Simulation summary

orthorhombic intermetallic CaAu2Al in Pnma, #62; r²SCAN; magnetic moment 0.00 μB/formula unit
monoclinic As3Hf2KTe6Zr4 in Cm, #8; r²SCAN; magnetic moment 0.00 μB per formula unit
monoclinic Ba2SrCd2As4 (barium strontium cadmium arsenide) in C2/m, #12; r2SCAN+rVV10; magnetic moment per formula unit 0.00 μB
trigonal CLiS2Ta2 in P-3m1, #164; r²SCAN; total magnetic moment per formula unit 0.00 μB
rhombohedral KRbCr2O3 (potassium rubidium chromium oxide) in R-3m, #166; vdW-DF-C09 (remark: another spin order may be lower); magnetic moment per formula unit 6.73 μB
orthorhombic V2Rh4O9 (vanadium rhodium oxide) in Pbam, #55; r²SCAN (remark: another spin order may be lower); net magnetic moment 6.96 μB/formula unit
monoclinic ClLaO4W in P2_1/c, #14; r²SCAN; net moment per formula unit 0.00 μB
cubic intermetallic TiW in Fd-3m, #227; r²SCAN; magnetic moment 0.8 μB/formula unit